Calculations on NaGeSbO5 in C2/c, no. 15 with G0W0@r2SCAN yield a calculated minimum direct gap minus fundamental gap from G0W0, excluding exciton binding of 0.00 eV.